{"compound": "HgZnSn₂Sb₄", "space_group": "I-4", "method": "r²SCAN+rVV10", "formation energy [eV per atom]": -0.02}
{"compound": "NbRh₂Pt", "space_group": "P4/mmm", "method": "TM", "electronic DOS in a window of about ±0.2 eV centered on the Fermi energy [states/eV per atom]": 0.665, "⟨v_F⟩ [10⁵ m/s]": 3.708}
{"compound": "Ca₃Y₃Sn₄", "space_group": "Amm2", "method": "r²SCAN", "formation energy [eV per atom]": -0.74}
{"compound": "Pb₂Bi₂Se₅", "space_group": "P-3m1", "system": "p-type transport", "method": "r²SCAN + SOC", "remark": "The undoped crystal's own electrons and holes change the coefficient by 10 μV/K or more up to 10¹⁸ per cm³ at 300 K, up to 10¹⁹ at 600 K and up to 10²⁰ at 900 K, and the second set's often at heavier doping and lower temperature too. Those values hang on the gap, and on giving electrons and holes the same relaxation time. r2SCAN usually makes a gap too narrow. HSE06 gives these bands a gap of 0.30 eV", "thermopower S with 1e+18 carriers/cm³ at 300 K [μV/K]": 362, "thermopower S with 1e+19 carriers/cm³ at 300 K [μV/K]": 232, "thermopower S with 1e+20 carriers/cm³ at 300 K [μV/K]": 168, "thermopower S with 1e+21 carriers/cm³ at 300 K [μV/K]": 59}
{"compound": "ScVO₂(SeO₃)₂", "space_group": "P2₁/c", "system": "H at an interstitial site", "method": "DD-RSH-CAM", "charge-state transition level (0/+1) referenced to the VBM [eV]": 1.39, "donor ionization energy (0/+1) [eV]": 4.36}
{"compound": "Nb3Re2C", "space_group": "P4132", "system": "(100) surface", "method": "r²SCAN", "workfunction [eV]": 3.96}
{"compound": "AgAlTe₂", "space_group": "I-42d", "system": "substitutional F on the Te site", "method": "r²SCAN+rVV10 with HSE06 band edges", "charge-state transition level (-1/+1) referenced to the VBM [eV]": 0.95, "charge-state transition level (-1/+1) under the CBM [eV]": 1.16}
{"compound": "Mg₄Pd₅Zn", "space_group": "P4/mmm", "method": "r²SCAN", "worst-axis ρ_0λ [×10⁻¹⁶ Ω m²]": 13.0}
{"compound": "SrLaBi₂S₆", "space_group": "P2₁/c", "system": "(0 1 1) slab, top layer S, then S and Bi, from the bulk band edges", "method": "r²SCAN+rVV10", "surface IP [eV]": 5.09}
{"compound": "Y₂FeCrO₆", "space_group": "P2₁/c", "system": "600 K", "method": "r²SCAN+U", "median heat-carrier MFP [nm]": 24, "v_median of heat-carrying phonons [km/s]": 3.6, "κ-weighted median phonon relaxation time [ps]": 4.8}
{"compound": "Ga₃NO₃", "space_group": "R-3m", "system": "lattice fixed to that of Al₃NO₃", "method": "HSE", "theoretical electronic band gap [eV]": 4.36}
{"compound": "K₂UAs₂Se₆", "space_group": "P-1", "method": "r²SCAN+rVV10", "minimum arsenic–selenium bond distance d_min [Å]": 2.45, "minimum uranium–selenium bond distance d_min [Å]": 2.83, "minimum potassium–selenium bond distance d_min [Å]": 3.25}
{"compound": "KCdTiCl6", "space_group": "C2/c", "method": "r²SCAN+U+rVV10", "convex hull distance ΔE_hull [meV atom⁻¹]": 16, "ρ [g cm⁻³]": 2.75}
{"compound": "C6H4F2", "space_group": "P21/c", "method": "r²SCAN+rVV10", "average electron effective mass [mₑ]": 2.90}
{"compound": "Ca₂Rh₄GeP₃", "space_group": "P-4m2", "method": "r²SCAN", "Fermi-level DOS projected onto Ca 3d orbitals (per eV per Ca atom)": 0.25, "Fermi-level DOS projected onto Rh 4d orbitals (per eV per Rh atom)": 0.42, "Fermi-level DOS projected onto Ge 4s orbitals (per eV per Ge atom)": 0.038, "Fermi-level DOS projected onto Ge 4p orbitals (per eV per Ge atom)": 0.34, "Fermi-level DOS projected onto P 3p orbitals (per eV per P atom)": 0.27}
{"compound": "MoVC", "space_group": "Cmmm", "method": "GGA-PBEsol", "lowest zone-center optical phonon frequency (negative if imaginary) [cm-1]": -104.1}
{"compound": "Ta4CoCu", "space_group": "P4/mcc", "method": "r²SCAN", "absolute value of the nuclear quadrupole coupling constant of cobalt [MHz]": 6.25, "highest pure quadrupole resonance frequency of cobalt [MHz]": 1.34, "zz component of the Cu electric-field-gradient tensor in its principal axis system [×10²¹ V/m²]": 3.90, "quadrupole asymmetry parameter for copper": 0.00, "absolute value of the nuclear quadrupole coupling constant of copper [MHz]": 20.7, "highest pure quadrupole resonance frequency of copper [MHz]": 10.4}
{"compound": "Po₃Bi₂", "system": "two-dimensional (2D) nanosheet, bilayer, parallel stacking, Po over Po", "method": "rev-vdW-DF2", "bilayer binding energy [J/m2]": 0.218}
{"compound": "Li₄Ce₃Se₈", "space_group": "R-3m", "method": "r²SCAN+rVV10 shifted to the HSE06 gap", "theoretical absorption edge offset above E_g [eV]": 0.19, "direct optical absorption onset E_onset at 10 μm⁻¹ [eV]": 2.10, "direct-transition absorption coefficient α(589 nm) [per μm]": 10, "ideal solar cell efficiency η (thickness L = 0.5 μm, direct absorption) [%]": 23.1}
{"compound": "YZr₂Ru₃", "space_group": "P-3m1", "method": "r²SCAN", "magnetic moment [μB/atom]": 0.00}
{"compound": "ZrNbGe₂O₈", "space_group": "Immm", "system": "pressurized to 5 GPa", "method": "GGA-PBEsol", "remark": "without LO-TO splitting", "highest phonon wavenumber at q = 0 (without LO–TO splitting) [cm-1]": 795}
{"compound": "Cu3VSe3Te", "space_group": "R3m", "method": "optB88-vdW", "hole conductivity effective mass (directional harmonic mean) [mₑ]": 0.516}
{"compound": "Hf₂Ti₃NbN₆", "space_group": "P-6m2", "method": "DFT-LDA", "electronic DOS in a window of about ±0.4 eV centered on the Fermi energy [states/eV per atom]": 0.345}
{"compound": "V₂CoGa", "space_group": "Immm", "method": "r²SCAN", "minimum vanadium–cobalt bond distance d_min [Å]": 2.52, "minimum cobalt–gallium bond distance d_min [Å]": 2.57}
{"compound": "ScIn(PO₄)₂", "space_group": "I-4m2", "system": "(3 1 0) slab, top layer O, then O, InPO (out of InPO₂) and O, from the bulk band edges", "method": "HSE", "surface EA [eV]": 3.28}
{"compound": "CrTi₂F₉", "space_group": "C2", "method": "r²SCAN+U", "V/N [A^3/atom]": 14.8}
{"compound": "Li₃Ce₂NpSe₆", "space_group": "C2/m", "method": "r²SCAN", "magnetic moment [μB/atom]": 0.00}
{"compound": "MgCuAu₄Al₂", "space_group": "R-3m", "method": "r²SCAN", "V/N [A^3/atom]": 15.9}
{"compound": "PtSnSe4", "space_group": "P2/m", "method": "r²SCAN+rVV10", "number of 5d electrons per platinum atom in filled states": 8.4, "platinum 5d band centre (filled states only, valence band top at zero) [eV]": -4.23, "number of 5s electrons per tin atom in filled states": 1.3, "tin 5s band centre (filled states only, valence band top at zero) [eV]": -7.96, "number of 5p electrons per tin atom in filled states": 2.1, "number of 4p electrons per selenium atom in filled states": 4.4}
{"compound": "CsRbNpS₃", "space_group": "C2/c", "method": "r²SCAN+rVV10", "effective electron mass at 8° to the c direction [mₑ]": 4.2, "b-axis electron effective mass [mₑ]": 20, "m_n* at 8° to the bc-plane normal [mₑ]": 32}
{"compound": "Sr₃InGa₃", "space_group": "C2/m", "method": "r²SCAN", "worst-axis ρ_0λ [×10⁻¹⁶ Ω m²]": 51.6}
{"compound": "IrPt", "space_group": "R-3m", "method": "PET-OMat-S (machine-learned potential)", "V/N [A^3/atom]": 15.1}